Simulation summary

trigonal Zr2TiSe6 [P-31m] | rev-vdW-DF2 | conventional cell volume (Z = 1): 215.2 Å³
cubic Ba3SbI3 [I4132] | r2SCAN+rVV10 | conventional cell volume: 2737 Å³ | number of atoms in the cell: 56
tetragonal Cs2SnCl2I2 [I4/mmm] | LDA | conventional cell volume: 542.2 Å³ | number of formula units Z: 2
monoclinic RuRhCo4 [C2/m] | PBEsol | conventional cell volume (Z = 2): 150.3 Å³